First-principles data

Cl2 I2 O1 Rb6 (space group C2/m, no. 12) / r2SCAN+rVV10 / mean Bader charge on rubidium atoms: 0.81 e / mean Bader charge on oxygen atoms: -1.51 e / mean Bader charge on iodine atoms: -0.82 e / mean Bader charge on chlorine atoms: -0.86 e
Ba6 F1 N1 Sn2 (space group Fm-3m, no. 225) / HSE06 hybrid DFT / calculated band gap: 0.00 eV
Li4 O7 P2 (space group P-1, no. 2) / r2SCAN meta-GGA / largest ωLO among the polar modes: 1256 1/cm
B1 K1 O2 (space group R-3c, no. 167), holes / HSE06 + SOC / Seebeck coefficient at 600 K and a carrier concentration of 1e+18 cm⁻³: 746 μV K⁻¹ / Seebeck coefficient at 600 K and a carrier concentration of 1e+19 cm⁻³: 548 μV K⁻¹ / Seebeck coefficient at 600 K and a carrier concentration of 1e+20 cm⁻³: 351 μV K⁻¹ / Seebeck coefficient at 600 K and a carrier concentration of 1e+21 cm⁻³: 160 μV K⁻¹